Simulation summary

According to DFT (r2SCAN), Na3GaP2 (No. 72) has an electron effective mass m* of 0.58 mₑ.